HSE06+D3 gives ZrSe2S (space group P21/m) a unit cell volume (Z = 2) of 170.4 Å³ and a volume per atom of 21.30 Å³. PET-OMAD-S (machine-learned potential) gives Al4AsP3 (space group Pm) a unit cell volume (8 atoms) of 173.3 Å³. PBE predicts that Hf4Sr2PbBaO12 (space group I4/mmm) has a unit-cell volume of 579.3 Å³ and a number of formula units Z of 2. r2SCAN+rVV10 gives MoY2O7 (space group P21/c) a volume of the unit cell (80 atoms) of 1083 Å³. r²SCAN predicts that Ta3HfSi2 (space group Cmmm) has a volume of the conventional unit cell (Z = 4) of 396.2 Å³. SevenNet-l3i5 (machine-learned potential) predicts that Cu2Ni2Ru (space group C2/m) has a volume of the unit cell (Z = 2) of 117.4 Å³ and a volume per atom of 11.74 Å³. PET-MAD-S 1.6 (machine-learned potential) gives TiGeSi (space group C2/c) a cell volume (12 atoms) of 177.9 Å³. LDA gives Ga2S2Te (space group I41md) a conventional cell volume (Z = 4) of 486.6 Å³ and a volume per atom of 24.33 Å³. r²SCAN predicts that ErS (space group Fm-3m) has a volume of the conventional unit cell of 161.0 Å³ and a number of atoms in the cell of 8. r²SCAN predicts that Sr2PdTiO6 (space group C2/m) has a unit-cell volume of 239.6 Å³ and a number of atoms in the cell of 20. PET-MAD-S 1.6+D3(BJ) (machine-learned potential) predicts that Zn3CdS3Se (space group P3m1) has a unit-cell volume (8 atoms) of 170.9 Å³ and a volume per atom of 21.36 Å³. SevenNet-l3i5 (machine-learned potential) gives CuAgScY (space group F-43m) a cell volume (Z = 4) of 334.1 Å³ and a volume per atom of 20.88 Å³. r2SCAN+D3(BJ) gives ZrSn2PtSe8 (space group P2/m) a cell volume V of 304.9 Å³ and a number of atoms in the cell of 12. r²SCAN gives Ca3Sb2 (space group I-43d) a unit cell volume of 1318 Å³ and a number of formula units Z of 8. SCAN predicts that Al2Mo3W3 (space group R32) has a unit cell volume (hexagonal axes) of 359.9 Å³ and a number of formula units Z of 3. r²SCAN predicts that Ba2N4C (space group C2/m) has a volume of the unit cell (Z = 2) of 272.6 Å³. r2SCAN+D4 gives GaTl3O4Cl4 (space group Fmm2) a unit cell volume of 956.8 Å³ and a number of formula units Z of 4. HSE06 predicts that NaAcFeH6 (space group P3m1) has a unit cell volume of 93.30 Å³ and a number of formula units Z of 1. r2SCAN+U predicts that CrAlBeO4 (space group Pnma) has a volume of the conventional unit cell (28 atoms) of 239.7 Å³. MS-B86bl predicts that Cs2K2OCl2 (space group I4/mmm) has a unit cell volume (14 atoms) of 521.6 Å³ and a volume per atom of 37.26 Å³. r²SCAN predicts that Cu3Ag (space group C2/m) has a unit cell volume (16 atoms) of 208.0 Å³ and a volume per atom of 13.00 Å³. r²SCAN gives Eu2Ir2HgSn3 (space group Cm) a volume of the unit cell (Z = 2) of 369.0 Å³ and a volume per atom of 23.06 Å³. SevenNet-l3i5 (machine-learned potential) gives Ni6SiSe2 (space group I4mm) a volume of the conventional unit cell of 235.3 Å³ and a number of atoms in the cell of 18. PBEsol gives NiAl6 (space group R-3) a cell volume V (hexagonal axes) of 311.1 Å³ and a number of atoms in the cell of 21.